First-principles data

r2SCAN shifted to the HSE06 gap gives Sm2UO6 (Immm, orthorhombic) (remark: 4f levels left out) an optical absorption edge at 1 μm⁻¹ (direct transitions only) of 3.72 eV, a theoretical onset energy in excess of the band gap E_g of 0.60 eV, an optical absorption edge at 10 μm⁻¹ (direct transitions only) of 3.96 eV, a 589 nm absorption coefficient due to k-conserving transitions of 0.00 per μm and an ideal solar cell efficiency η (thickness L = 0.5 μm, direct absorption) of 0.9 %.